Simulation summary

| crystal | space group | system | functional | result |
|---|---|---|---|---|
| ZnAlSbTe | R3m, no. 160 | Fe_Zn | HSE06 | (-/0) CTL above the VBM 1.47 eV; (-/0) CTL below the CBM 0.58 eV |
| Na₃NbSe₄ | I-43m, no. 217 | - | PBEsol | calculated E_gap 1.20 eV |